HfTaAu [P4/nmm, no. 129]
functional: DFT-r2SCAN
unit cell volume (Z = 2): 113.1 Å³

TiSiO4 [F-43m]
functional: SevenNet-l3i5 (machine-learned potential)
unit cell volume (Z = 4): 503.8 Å³
volume per atom: 20.99 Å³

La2PTe [R3m, no. 160]
functional: DFT-r2SCAN
unit-cell volume (hexagonal axes): 373.1 Å³
number of formula units Z: 3

ordered Hg0.4Cd0.6 [P-3m1, no. 164]
functional: r2SCAN+rVV10
volume of the conventional unit cell (5 atoms): 110.6 Å³

MoNiCu5 [Cm, no. 8]
functional: PET-OMat-S (machine-learned potential)
volume of the conventional unit cell: 171.9 Å³
number of formula units Z: 2

Hf4Cu7ZnSi8 [P-42m, no. 111]
functional: DFT-r2SCAN
volume of the unit cell (Z = 1): 284.4 Å³

Hf4CdSnC2 [P-6m2, no. 187]
functional: DFT-PBE
volume of the conventional unit cell: 141.4 Å³
number of formula units Z: 1
volume per atom: 17.67 Å³

Sr2AcReO6 [P-1]
functional: DFT-r2SCAN
unit cell volume: 155.2 Å³
number of atoms in the cell: 10
volume per atom: 15.52 Å³